Calculated properties

Compound, Space group, Functional, Remark, Result
Hf6N7, P-3m1, r2SCAN meta-GGA, -, total spin moment per formula unit 0.00 μB
Zr4N3, P4/mmm, DFT (PBEsol), -, net magnetic moment 0.00 μB/formula unit
Hf3NbFe2, P4/mmm, r2SCAN meta-GGA, -, net moment per formula unit 0.00 μB
BaPbCr2O5, P2, r²SCAN+U, -, net moment per formula unit 0.00 μB
CrCo5, P-62m, DFT-LDA, doubtful; another spin order may be lower, total magnetic moment per formula unit 3.51 μB
HfTi2Ta2C4As, P63/mmc, DFT (PBEsol), -, total spin moment 0.00 μB/formula unit
SbRuO3, Pm-3m, revTPSS, doubtful; another spin order may be lower, magnetic moment per formula unit 1.05 μB
Zr4Ge3Si5, I-4m2, r2SCAN meta-GGA, -, total spin moment 0.00 μB/formula unit
VSnSe2Te2, P2/m, optB88-vdW, not the ground state, total spin moment 0.8 μB per formula unit
PdCo3, P-6m2, MS2, -, magnetic moment per formula unit 5.52 μB
Pt3Tl2Sb, P-6m2, r²SCAN+rVV10, -, magnetic moment 0.00 μB/formula unit
GdYGe2, Amm2, r2SCAN meta-GGA, another spin order may be lower, magnetic moment per formula unit 7.38 μB
Rb2PbO3, Pnma, r2SCAN meta-GGA, -, magnetic moment 0.00 μB/formula unit
"Cr2F5 (chromium(II,III) fluoride)", C2/c, r²SCAN+U, -, magnetic moment per formula unit 0.00 μB
PbO2, P-3m1, r²SCAN+rVV10, -, total magnetic moment 0.00 μB/formula unit
FeCoB2, Pmc2_1, DFT-LDA, other calculations of this phase find no net moment, magnetic moment 1.03 μB/formula unit
MoCo2, Cmcm, r2SCAN meta-GGA, -, net magnetic moment 0.00 μB per formula unit
Mn2Pd3O8, C2/m, r²SCAN+U, -, total magnetic moment 0.00 μB/formula unit
Sn3GeO6, R3, r2SCAN meta-GGA, -, net magnetic moment 0.00 μB per formula unit
CuNi2O4, P-1, r²SCAN+U+rVV10, -, net magnetic moment 0.00 μB/formula unit
Sc2SnSe4, R-3m, r²SCAN+rVV10, -, total magnetic moment 0.00 μB per formula unit
KRuO3, R-3, r2SCAN meta-GGA, -, magnetic moment 1.0 μB per formula unit
BeCrO4, I-4, r²SCAN+U, -, net moment 0.00 μB/formula unit
KTa6Si6N15, P-62m, r2SCAN meta-GGA, the magnetic order is undecided, magnetic moment 1.04 μB/formula unit
UAsTe, I4/mmm, MVS, other calculations of this phase find no net moment, total spin moment 2.30 μB/formula unit
K2Mo3O10, C2/c, r²SCAN+U, -, total spin moment 0.00 μB/formula unit
Mg2TiH6, Immm, r2SCAN meta-GGA, -, net moment per formula unit 0.00 μB
Mn3SnBi2, P63/mmc, r2SCAN meta-GGA, -, total spin moment per formula unit 11.09 μB
ZrSe2 (zirconium diselenide), P-3m1, vdW-DF-cx, -, net magnetic moment 0.00 μB per formula unit
Sr3Ga2As4, C2/c, HSEsol, -, magnetic moment per formula unit 0.00 μB
CeMg8Ni, Immm, r2SCAN meta-GGA, -, total magnetic moment per formula unit 0.97 μB
TiTaO4, Cmc21, DFT (PBE), another spin order may be lower, total spin moment 1.00 μB/formula unit